Task: estimate the DFT-HSE06 result for rhombohedral Mg2Zn3Se3Te2 in No. 160.
Answer: cell volume V (hexagonal axes) 807.9 Å³ and number of formula units Z 3

Q: What does PET-OMat-S (machine-learned potential) give for orthorhombic Cs2Rh2NiS4 in No. 69?
A: The conventional cell volume is 948.4 Å³ and the number of atoms in the cell is 36.

Task: estimate the CHGNet 0.3.0 (machine-learned potential) result for HfTiSi2 in Pmc21.
Answer: unit cell volume (8 atoms) 129.3 Å³ and volume per atom 16.16 Å³

Task: estimate the DFT (LDA) result for tetragonal SnCu in No. 129.
Answer: unit cell volume 71.32 Å³ and number of atoms in the cell 4